1. monoclinic SnLa₂O₅ (C2/c): r2SCAN+rVV10 ρ_calc 7.12 g/cm3, E_hull (compound itself excluded from the hull) 37 meV per atom, E_coh 6.39 eV atom⁻¹
2. a-Al₀.₅₄Y₀.₄₆OxNy (N/(N+O) = 0.12): r2SCAN+rVV10 (remark: a learned potential made the glass) density d 4.18 g/cm3
3. monoclinic NiTi₂Ge₂ (P2₁/m): r2SCAN ρ_calc 6.76 g/cm3, E_hull (compound itself excluded from the hull) 139 meV per atom, E_coh 4.93 eV atom⁻¹, density of states at the Fermi level 0.59 per eV per atom
4. tetragonal Sc₂GeTe (P4/nmm): r2SCAN ρ_calc 5.10 g/cm3, E_hull (compound itself excluded from the hull) 113 meV per atom, E_coh 4.64 eV atom⁻¹, density of states at the Fermi level 0.29 per eV per atom
5. CePtAl (Pnma): r2SCAN ρ_calc 9.57 g/cm3
6. TiNb2Ir9 (P-3m1): r2SCAN ρ_calc 18.48 g/cm3, avg. NN distance rNN 2.743 Å, unit cell dimension a 5.500 Å, lattice parameter c 6.735 Å, average bond length from Ti to its 12 closest atoms 2.745 Å, average bond length from Nb to its 12 closest atoms 2.752 Å
7. triclinic Ti₂Ba₂Te₅ (P1̄): r2SCAN ρ_calc 5.41 g/cm3, E_hull (compound itself excluded from the hull) 38 meV per atom, E_coh 4.14 eV atom⁻¹, density of states at the Fermi level 0.30 per eV per atom
8. CuAu2TaTe4 (P31): r2SCAN ρ_calc 8.12 g/cm3, E_hull (compound itself excluded from the hull) -1 meV per atom, E_coh 3.75 eV atom⁻¹
9. trigonal Zn₂MgAs₂ (P3̄m1): r2SCAN+rVV10 ρ_calc 5.41 g/cm3, E_hull (compound itself excluded from the hull) -28 meV per atom, E_coh 2.69 eV atom⁻¹
10. a-As₁₉Ge₁₁Se₇₀: r2SCAN+rVV10 (remark: a learned potential made the glass) volumetric mass density 4.260 g/cm3, Young modulus 13.316 GPa, mean number of nearest neighbours 2.410, average bond distance 2.398 Å, formation energy -0.075 eV atom⁻¹
11. monoclinic GaSc₂N₃ (P2₁/m): r2SCAN ρ_calc 5.157 g/cm3, avg. NN distance rNN 2.180 Å, unit cell dimension a 5.421 Å, unit cell dimension b 3.130 Å, lattice parameter c 7.656 Å, β (conventional cell) 91.30 deg
12. orthorhombic Cu₆La₅ (Cmmm): r2SCAN ρ_calc 6.79 g/cm3, E_hull (compound itself excluded from the hull) 16 meV per atom, E_coh 4.07 eV atom⁻¹, density of states at the Fermi level 0.74 per eV per atom
13. CuGe12Si16Sb3 (P1): r2SCAN ρ_calc 4.10 g/cm3, E_hull (compound itself excluded from the hull) 71 meV per atom, E_coh 4.08 eV atom⁻¹
14. tetragonal Ni₁₂MnSb₃ (P4/mmm): PBEsol ρ_calc 9.70 g/cm3, E_hull (compound itself excluded from the hull) 10 meV per atom, density of states at the Fermi level 0.63 per eV per atom
15. ZrNiCu2 (Pm): r2SCAN ρ_calc 8.34 g/cm3, E_hull (compound itself excluded from the hull) 40 meV per atom, E_coh 4.77 eV atom⁻¹, density of states at the Fermi level 0.61 per eV per atom
16. Mo3Te2Se2S2 (P3m1): r2SCAN+rVV10 ρ_calc 6.45 g/cm3
17. triclinic Nb₂ScN₃ (P1̄), NSP calculation: r2SCAN ρ_calc 6.46 g/cm3, E_coh 6.70 eV atom⁻¹, density of states at the Fermi level 0.272 per eV per atom
18. double perovskite RuCoY₂O₆: r2SCAN+U ρ_calc 6.30 g/cm3
19. Na2BiTaO6 (P21/c): r2SCAN+rVV10 ρ_calc 7.32 g/cm3, E_hull (compound itself excluded from the hull) 28 meV per atom, E_coh 5.11 eV atom⁻¹
20. orthorhombic BiInNaSb₃ (Pnma): r2SCAN ρ_calc 5.81 g/cm3, E_hull (compound itself excluded from the hull) 15 meV per atom, E_coh 2.46 eV atom⁻¹
21. rhombohedral WTiN₃ (R32): r2SCAN ρ_calc 8.54 g/cm3, E_coh 6.30 eV atom⁻¹, density of states at the Fermi level 0.47 per eV per atom
22. amorphous Zr50Ti33W17 oxide: r2SCAN+rVV10 (remark: a learned potential made the glass) density d 5.34 g/cm3
23. melt-quenched amorphous Hf-Al-O (cation ratio Hf:Al = 52:48): r2SCAN+rVV10 (remark: a learned potential made the glass) volumetric mass density 7.002 g/cm3, Young modulus 158.380 GPa, cation coordination number (mean) 5.614, average bond distance 1.989 Å, formation energy -3.506 eV atom⁻¹
24. orthorhombic Y₄AsTe₃ (Cmmm): r2SCAN+rVV10 ρ_calc 6.03 g/cm3, E_hull (compound itself excluded from the hull) 18 meV per atom, E_coh 5.14 eV atom⁻¹, density of states at the Fermi level 0.42 per eV per atom
25. cubic potassium tantalate, input structure in space group P4mm: PBEsol ρ_calc 7.008 g/cm3, avg. NN distance rNN 2.160 Å, unit cell dimension a 3.990 Å, min. NN distance for Ta 1.995 Å; vs measured: density = 7.012 g/cm³ (cubic perovskite), a = 3.989 Å (perovskite)
26. Ba2AuN (R-3m): r2SCAN ρ_calc 7.15 g/cm3, E_coh 3.75 eV atom⁻¹
27. TbZrB4 (P6/mmm): r2SCAN+rVV10 ρ_calc 7.29 g/cm3, density of states at the Fermi level 0.218 per eV per atom
28. Si(CN2)2 (Pn-3m): r2SCAN+rVV10 ρ_calc 1.23 g/cm3, E_hull (compound itself excluded from the hull) 259 meV per atom, E_coh 5.84 eV atom⁻¹
29. rhombohedral Th₃Pr₂ (R3̄m): rev-vdW-DF2 ρ_calc 9.95 g/cm3, E_hull (compound itself excluded from the hull) 17 meV per atom, density of states at the Fermi level 1.39 per eV per atom
30. trigonal Ca₂SF₂ (P3̄m1): r2SCAN ρ_calc 2.89 g/cm3, E_hull (compound itself excluded from the hull) 35 meV per atom, E_coh 5.27 eV atom⁻¹
31. cubic InCu₂Ca (Fm3̄m): r2SCAN ρ_calc 6.399 g/cm3, avg. NN distance rNN 2.875 Å, unit cell dimension a 6.640 Å, ⟨d⟩ from the Cu site to its 8 NNs 2.875 Å
32. orthorhombic Ta₂CoO₇ (Pnma): r2SCAN+U+rVV10 ρ_calc 7.24 g/cm3, E_hull (compound itself excluded from the hull) 155 meV per atom